Calculated properties

Q: What does DFT (r2SCAN) give for TiPt14Cu (P4/mmm)?
A: The L* (CIELAB colour) is 89, the CIE 1976 a* coordinate is 0.00, the CIELAB yellow-blue coordinate b* is 3 and the CIELAB chroma C* is 3.

Q: What does DFT (r2SCAN) give for TiTaNbRh (F-43m)?
A: The L* (CIELAB colour) is 86, the CIE 1976 a* coordinate is -1, the CIELAB yellow-blue coordinate b* is 4 and the CIELAB chroma C* is 4.

Task: estimate the DFT (r2SCAN) result for La2Ni3ZnSi4 (P-4m2, #115).
Answer: L* (CIELAB colour) 72, CIE 1976 a* coordinate 3, CIELAB yellow-blue coordinate b* -1 and CIELAB chroma C* 3

Q: What does DFT (r2SCAN) give for YNi2IrB (P4/mmm, #123)?
A: The L* (CIELAB colour) is 77, the CIE 1976 a* coordinate is -1, the CIELAB yellow-blue coordinate b* is 5 and the CIELAB chroma C* is 5.

Task: estimate the DFT (r2SCAN) result for NdRu4Sb12 (Im-3, #204).
Answer: L* (CIELAB colour) 76, CIE 1976 a* coordinate -1, CIELAB yellow-blue coordinate b* -4 and CIELAB chroma C* 4

Task: estimate the DFT (r2SCAN) result for Y6GaAs2Se3 (C2/m, #12).
Answer: L* (CIELAB colour) 59, CIE 1976 a* coordinate 4, CIELAB yellow-blue coordinate b* -4 and CIELAB chroma C* 5

Q: What does DFT (r2SCAN) give for Rh2Au3Zn4 (P-3m1, #164)?
A: The L* (CIELAB colour) is 77, the CIE 1976 a* coordinate is 4, the CIELAB yellow-blue coordinate b* is 9 and the CIELAB chroma C* is 10.

Task: estimate the DFT (r2SCAN) result for Ta2NbMoB4 (Amm2).
Answer: L* (CIELAB colour) 78, CIE 1976 a* coordinate 0.00, CIELAB yellow-blue coordinate b* 9 and CIELAB chroma C* 9